{"compound": "La4Bi2N", "space_group": "I4/mmm", "method": "r2SCAN+rVV10", "volume [Å³ per atom]": 30.1}
{"compound": "SrAu5Zn", "space_group": "I-4m2", "method": "DFT (LDA)", "volume [Å³ per atom]": 18.7}
{"compound": "VMoP2", "space_group": "P-6m2", "method": "PET-MAD-S 1.6 (machine-learned potential)", "volume [Å³ per atom]": 13.8}
{"compound": "VNi6Zn3", "space_group": "P21/m", "method": "DFT (r2SCAN)", "volume [Å³ per atom]": 11.3}